Calculated properties

Compound, Symmetry, Functional, HSE06 birefringence, Refractive index from the HSE06 hybrid functional
Cu₂ZrSeS₂, "C2/m, no. 12", "HSE06, on the structure from r2SCAN, of the electrons alone, at long wavelengths", 0.371, 2.795
Y4Ga2O9, P21/c, "HSE06, on the structure from r2SCAN, of the electrons alone, at long wavelengths", 0.028, 1.852
Li₂Sr₈O(O₂)₈, "I4/mmm, no. 139", "HSE06, on the structure from r2SCAN, of the electrons alone, at long wavelengths", 0.097, 1.729